Task: estimate the r2SCAN+D3(BJ) result for a 2D slab of SiS2 (silicon disulfide) (bilayer, parallel stacking, S over S).
Answer: binding energy of the two layers 0.208 J/m²

Q: What does rVV10 give for a 2D slab of GeP (germanium phosphide) (bilayer, 180° twist, P on top of Ge)?
A: The binding energy of the two layers is 0.379 J/m².